AuPd2Ca3 in P4/mmm, #123
functional: r²SCAN
mean Bader effective charge QB of Ca: 1.35 e
mean Bader effective charge QB of Pd: -1.37 e
mean Bader effective charge QB of Au: -1.31 e

Nd3Si2O8Cl in C2/c, #15
functional: r²SCAN
remark: 4f levels left out
pressure derivative of the band gap: 40.9 meV/GPa
calculated band gap volume deformation potential: -4.70 eV
calculated logarithmic volume derivative of the minimum direct bandgap: -4.70 eV
bulk modulus −V(∂P/∂V): 115 GPa

Zr2CuAl2 in C2/m
functional: r²SCAN
DOS at the Fermi level: 0.46 per eV per atom

cubic ZrO2(111) on top of hexagonal Co(0001)
functional: r²SCAN+rVV10
remark: an idealized interface; this method failed its lab check
inverse interfacial capacitance density at fixed ionic positions: -0.8 m²/F
ΔEOT in the optical (ion-clamped) limit: -0.3 angstrom